DFT results

| Formula | Space group | Method | Theoretical excess of the least direct gap over the band gap by G0W0, before the exciton [eV] |
|---|---|---|---|
| Si3N4 | P3 | G0W0 from r2SCAN | 0.00 |
| LiInSe2 | Pna21 | G0W0 from r2SCAN | 0.00 |
| GaAlP2 | I-42d | G0W0 from r2SCAN | 0.00 |
| BaBS3 | P1 | G0W0 from r2SCAN | 0.03 |